First-principles data

Compound & Space group & Functional & Result \\
\hline
BaMgN4 & C2 & PBEsol & unit cell volume (12 atoms) 180.4 Å³; volume per atom 15.03 Å³ \\
tetragonal Na$_4$SnSe$_4$ & P$\bar{4}$2m & r2SCAN+rVV10 & unit cell volume 277.4 Å³; number of atoms in the cell 9 \\
orthorhombic CsLiPbGeO$_4$ & Cmc2$_1$ & r2SCAN & unit cell volume (32 atoms) 583.0 Å³ \\
Y2STe2 & Amm2 & LDA & unit cell volume (Z = 2) 319.6 Å³; volume per atom 31.96 Å³ \\
CsKAgAs & Ama2 & HSE06 & unit cell volume 552.5 Å³; number of atoms in the cell 16 \\
monoclinic Pd$_4$CuAg & C2/m & BEEF-vdW & unit cell volume 188.6 Å³; number of formula units Z 2; volume per atom 15.71 Å³ \\
hexagonal NbMoSiC & P$\bar{6}$m2 & SevenNet-0 (machine-learned potential) & unit cell volume 108.5 Å³; number of atoms in the cell 8 \\
tetragonal YPd$_2$B$_2$C & I4/mmm & PET-OMat-S (machine-learned potential) & unit cell volume (12 atoms) 153.3 Å³ \\